Computed values

With r²SCAN, we obtain for K4V2O3(SO4)4 (No. 2) a conventional cell volume (Z = 2) of 883.9 Å³.